Calculated properties

When LiLu2SbO6 (P1) is calculated with HSE06, the magnetic moment per formula unit is 0.00 μB. When Sr7BeMn16F48 (Cm) is calculated with HSE06 (remark: the magnetic order is undecided), the magnetic moment per formula unit is 0.00 μB. We ran revPBE+D3 on CsGdZnTe3 (Cmcm) (remark: in its own antiferromagnetic order) and found that its magnetic moment per formula unit is 0.00 μB. We ran r²SCAN+rVV10 on SrReN3 (P2_1/c) and found that its magnetic moment per formula unit is 0.00 μB.